Computed values

With r2SCAN, we obtain for TiV4Mn5 (space group P4/mmm) a K$_{0}$ of 71 GPa.

Calculations on Hf$_{2}$Ta$_{3}$Rh (space group R-3m, rhombohedral) with SevenNet-l3i5 (machine-learned potential) yield a K$_{0}$ of 160 GPa.

With r2SCAN, we obtain for silver lead diphosphate (space group P-1, triclinic) a K$_{0}$ of 36 GPa.

Calculations on La$_{2}$Au$_{2}$Zn$_{3}$ (space group C2/m, monoclinic) with r2SCAN yield a K$_{0}$ of 75 GPa.